Computed values

Within r²SCAN+U+rVV10, CrSn2F6 in C2/c is found to have a mean Bader charge (Cr) of 1.63 e, a mean Bader charge (Sn) of 1.58 e and a mean Bader charge (F) of -0.80 e.

Within DFT-r2SCAN, a neutral S vacancy in Sc2InS in R-3m (S-rich) is found to have a unrelaxed formation energy of 5.06 eV and a change of net moment of 0.0 μB.

Within DFT-r2SCAN, In2AlN3 in Cmc2_1 (remark: signs depend on the cell's orientation) is found to have an electrons' part of the Pockels coefficient (r33) of -0.57 pm/V, an electrons' part of the Pockels coefficient (r13) of 0.25 pm/V, an electrons' part of the Pockels coefficient (r51) of 0.25 pm/V, an electrons' part of the Pockels coefficient (r23) of -0.19 pm/V and an electrons' part of the Pockels coefficient (r42) of -0.18 pm/V.

Sc2AuGa3 in P3m1 was studied in DFT-r2SCAN (remark: metallic, and in good metals electrons carry most of the heat), where its electronic thermal conductivity by Wiedemann Franz at 300 K equals 20 W/(m K), its bulk over shear modulus equals 1.66, its longitudinal sound speed equals 4.81 km/s, its transverse sound speed equals 2.78 km/s, its mean sound speed equals 3.09 km/s, its Debye temperature equals 349 K and its minimum lattice thermal conductivity equals 0.83 W/(m K).